Computed values

We ran DFT-r2SCAN on orthorhombic CaFe₂SiC in Cmcm, #63 and found that its energy above hull is 140 meV/atom, its cohesive energy is 4.89 eV/atom, its states at Fermi level is 0.44 per eV per atom, its unenhanced Sommerfeld coefficient is 5.20 mJ/(mol K²) and its density is 4.71 g/cm³.
When melt-quenched amorphous In₀.₄Sn₀.₃₄Si₀.₂₆Ox is calculated with r²SCAN+rVV10 (remark: a learned potential made the glass), the vibrational entropy at 300 K is 2.30 k_B per atom and the zero-point energy is 75.5 meV/atom.
We ran PBEsol+DMFT on monoclinic zirconium iron silicide Zr₂FeSi₂ in C2/m, #12 and found that its electronic heat capacity coefficient γ is 7.300 mJ/(mol K²).
We ran DFT-r2SCAN on La2AgSi3 in Imm2 and found that its energy above hull is 23 meV/atom, its cohesive energy is 4.84 eV/atom, its states at Fermi level is 0.49 per eV per atom, its unenhanced Sommerfeld coefficient is 7.02 mJ/(mol K²) and its density is 5.77 g/cm³.
We ran r²SCAN+U on monoclinic barium manganese oxide BaMn₂O₄ in P2₁/m, #11 and found that its vibrational entropy (50 K) is 11.9 J/(mol K), its vibrational entropy (100 K) is 39.9 J/(mol K), its vibrational entropy (200 K) is 99.4 J/(mol K), its vibrational entropy (298 K) is 149.8 J/(mol K), its vibrational entropy (600 K) is 257.6 J/(mol K) and its vibrational entropy (1000 K) is 343.0 J/(mol K).
When hexagonal CaLaPd₄Sn₂ intermetallic in P-6m2, #187 is calculated with DFT-r2SCAN, the energy above hull is 25 meV/atom, the cohesive energy is 4.43 eV/atom, the states at Fermi level is 0.55 per eV per atom, the unenhanced Sommerfeld coefficient is 10.32 mJ/(mol K²), the density is 8.15 g/cm³ and the formation energy with spin-orbit coupling is -0.807 eV/atom.
We ran DFT-r2SCAN on In7Ga5 in Pmm2 and found that its cohesive energy is 2.50 eV/atom, its states at Fermi level is 0.42 per eV per atom, its unenhanced Sommerfeld coefficient is 11.9 mJ/(mol K²) and its density is 6.97 g/cm³.
When tetragonal lead selenide PbSe₂ in I4/mcm, #140 is calculated with r²SCAN+rVV10, the energy above hull is 30 meV/atom, the cohesive energy is 3.25 eV/atom, the states at Fermi level is 0.012 per eV per atom, the unenhanced Sommerfeld coefficient is 0.09 mJ/(mol K²), the density is 7.56 g/cm³ and the formation energy with spin-orbit coupling is -0.344 eV/atom.
When In4Sb2S9 in P-3c1 is calculated with DFT-r2SCAN, the vibrational entropy (50 K) is 72 J/(mol K), the vibrational entropy (100 K) is 195 J/(mol K), the vibrational entropy (200 K) is 393 J/(mol K), the vibrational entropy (298 K) is 528 J/(mol K), the vibrational entropy (600 K) is 780 J/(mol K) and the vibrational entropy (1000 K) is 969 J/(mol K).
When Ba6Pt2Se in R3 is calculated with DFT-r2SCAN, the energy above hull is 94 meV/atom, the cohesive energy is 3.84 eV/atom, the states at Fermi level is 0.75 per eV per atom, the unenhanced Sommerfeld coefficient is 15.93 mJ/(mol K²), the density is 5.15 g/cm³ and the formation energy with spin-orbit coupling is -0.904 eV/atom.
We ran PBEsol+DMFT on tetragonal Ta₄WTi intermetallic in P4/mmm, #123 and found that its electronic heat capacity coefficient γ is 23.190 mJ/(mol K²).
When a-Zr–Au–Cu (71 at.% Zr, 19 at.% Au and 10 at.% Cu) is calculated with DFT-r2SCAN (remark: a learned potential made the glass), the vibrational entropy at 300 K is 4.88 k_B per atom and the zero-point energy is 23.5 meV/atom.
When La2PtCu3 in Pmm2 is calculated with DFT-r2SCAN, the energy above hull is 29 meV/atom, the cohesive energy is 4.71 eV/atom, the states at Fermi level is 0.72 per eV per atom, the unenhanced Sommerfeld coefficient is 10.14 mJ/(mol K²), the density is 8.68 g/cm³ and the formation energy with spin-orbit coupling is -0.496 eV/atom.
We ran DFT-r2SCAN on tetragonal BaYGa₂ intermetallic in P4/mmm, #123 and found that its energy above hull is 94 meV/atom, its cohesive energy is 3.49 eV/atom, its states at Fermi level is 0.60 per eV per atom, its unenhanced Sommerfeld coefficient is 5.64 mJ/(mol K²) and its density is 5.47 g/cm³.
When hexagonal Sc₃CuGa₅ intermetallic in P-62m, #189 is calculated with DFT-r2SCAN, the energy above hull is 0.0 meV/atom, the cohesive energy is 3.98 eV/atom, the states at Fermi level is 0.47 per eV per atom, the unenhanced Sommerfeld coefficient is 9.99 mJ/(mol K²) and the density is 5.94 g/cm³.
When monoclinic LiVP₂O₇ in P2₁, #4 is calculated with r²SCAN+U, the isochoric heat capacity (50 K) is 19 J/(mol K), the isochoric heat capacity (100 K) is 59 J/(mol K), the isochoric heat capacity (200 K) is 130 J/(mol K), the isochoric heat capacity (298 K) is 174 J/(mol K), the isochoric heat capacity (600 K) is 235 J/(mol K) and the isochoric heat capacity (1000 K) is 258 J/(mol K).